1. Mn₅ZnGa₂ (space group I4/mmm): r²SCAN unit cell volume 221.9 Å³, number of formula units Z 2
2. SrPbTi₂O₆ (space group P4/mmm): PET-MAD-S 1.6 (machine-learned potential) unit cell volume (10 atoms) 120.3 Å³
3. Al₆CuNi₅ (space group Immm): BEEF-vdW unit cell volume 347.4 Å³, number of formula units Z 2
4. Ag₂B₂Te₃Se (space group C2): r²SCAN unit cell volume (16 atoms) 366.1 Å³
5. ReCl₆ (space group R3̄): rev-vdW-DF2 unit cell volume (hexagonal axes) 495.5 Å³, number of formula units Z 3
6. SiGe (space group R3m): MACE-MPA-0 (machine-learned potential) unit cell volume (hexagonal axes) 654.1 Å³, number of formula units Z 15
7. WMoN₂ (space group P3m1): GGA-PBEsol unit cell volume 46.22 Å³, number of formula units Z 1
8. zinc blende InP (space group F4̄3m): LDA+SOC unit cell volume (8 atoms) 197.6 Å³
9. LaInGe (space group P3m1): r²SCAN unit cell volume 81.81 Å³, number of formula units Z 1
10. TiTaCN (space group R3m): GGA-PBEsol unit cell volume (hexagonal axes) 122.5 Å³, number of atoms in the cell 12
11. Ca3Hf2TaN6 (space group C2/m): PET-OMat-S (machine-learned potential) unit cell volume (Z = 2) 307.0 Å³, volume per atom 12.79 Å³
12. L12 Pd₃Sn (space group Pm3̄m): rev-vdW-DF2 unit cell volume 66.50 Å³, number of atoms in the cell 4